Computed values

L10 IrMn, double counting: fixed, kelvin: 600 by PBEsol+DMFT at 600 K with a fixed double counting => percentage of magnetic-ion-derived states at the poorer edge of the DMFT gap E_g, reported as 0 if E_g is zero or set by a wide band 0.0 %
tetragonal ClCsF4Pb2 (No. 99) by r2SCAN+rVV10 => cell volume per atom 21.4 Å³/atom
LiAlMo2O8 (R-3) by r2SCAN+U => magnetization M 0.00 Bohr magnetons per atom
cubic AsSn (No. 225), in the SnTe lattice by DFT-LDA => density of states within about 0.2 eV of the Fermi energy 0.528 states/eV per atom, ⟨v_F⟩ 10.66 10⁵ m/s
rhombohedral B3HSc2 (No. 166) by r²SCAN => magnetization M 0.00 Bohr magnetons per atom
scheelite O4PSc by r²SCAN => ρ_calc 4.04 g cm⁻³, energy above the convex hull of competing phases 107 meV atom⁻¹, E_coh per atom 6.19 eV per atom [experiment: O4PSc (tetragonal, I41/amd): density = 3.7 g/cm³]
rhombohedral B4Fe3LaO12 (No. 155) by r2SCAN+U => spin polarisation of the current along its most favourable direction 0.0 %, maximum altermagnetic spin splitting 0.00 eV, average AM spin splitting 0.000 eV
CdInGa3 (I4mm) by r²SCAN => E_f 0.07 eV per atom
CGaNb2 MAX phase by GGA-PBE => E_f -0.61 eV per atom
zircon-type O4ScV (No. 141) by r2SCAN+rVV10 => ρ_calc 3.81 g cm⁻³, energy above the convex hull of competing phases -81 meV atom⁻¹, E_coh per atom 6.61 eV per atom [experiment: density = 3600 kg/m³]
rhombohedral Pr2Pt2Th (No. 148) by r²SCAN (remark: 4f moments left out) => magnetization M 0.00 Bohr magnetons per atom
orthorhombic AlF7Hf (No. 67), temperature: 300 by Boltzmann equation in PET-MAD, on a structure that the potential relaxed and DFT didn't => relative coherence contribution to the lattice thermal conductivity at 300 K (BTE, machine-learned potential) 9 %, MLIP-BTE ratio of four-phonon to total scattering for heat-conducting modes at T = 300 K 9 %, MFP below which phonons contribute 50% of κ_lat at 300 K (ML potential, BTE) 16.6 nm
B-O5Ta2, (001) facet, 5.4 Å thick by SCAN (remark: doubtful: it includes the strain energy of another functional's geometry) => surface energy per unit area 1.71 J m⁻²
half-Heusler YAuSn (F-43m) by r2SCAN+rVV10 => magnetization M 0.00 Bohr magnetons per atom
tetragonal CuN2P (No. 122) by HSEsol => calculated energy band gap 3.25 eV
monoclinic AlLiP2S6 (No. 15) by r2SCAN+rVV10 => magnetization M 0.00 Bohr magnetons per atom